Calculated properties

Q: What does r2SCAN give for Ta2NiZn3 (space group P63/mmc)?
A: The density of states at the Fermi level with spin-orbit coupling is 0.63 per eV per atom and the cohesive energy with SOC is 4.16 eV atom⁻¹.